First-principles data

With SevenNet-0 (machine-learned potential), we obtain for hexagonal InMn (P6/mmm) (+1% uniaxial strain along [11-20]) (remark: without LO-TO splitting) a highest Γ-point phonon frequency of 240 cm^-1. With sX-LDA, we obtain for monoclinic silicon(IV) selenide (P21/c) a theoretical maximum bandgap in the neighbourhood of the Fermi energy of 2.566 eV and a theoretical electronic gap between occupied and empty levels of 2.566 eV. In the lab, SiSe2 (phase not stated) shows a band gap of 2.4 eV. With HSE06, on the structure from r²SCAN, of the electrons alone, at long wavelengths, we obtain for orthorhombic NpCdO4 (Cmmm) a linear birefringence of 0.442 and a refractive index n of 2.141. With DFT (r2SCAN), we obtain for rhombohedral Zn2AgBa (R3m) an interband ε2 at 3 eV of 5.5 and an interband ε2 at 5 eV of 3.4.